| formula | space group | theory | free-carrier plasma frequency [eV] | RMS Fermi velocity [×10⁵ m/s] | resistivity–mean free path product (ρλ) [×10⁻¹⁶ Ω m²] | lowest plasma frequency ω$_{p}$ [eV] | maximum Drude plasma frequency [eV] | resistivity × MFP along the best axis [×10⁻¹⁶ Ω m²] |
|---|---|---|---|---|---|---|---|---|
| trigonal Sr$_{2}$LaSe$_{3}$ | P$\bar{3}$m1, No. 164 | r²SCAN+rVV10 | 2.80 | 5.55 | 35.2 | 1.29 | 3.31 | 25.3 |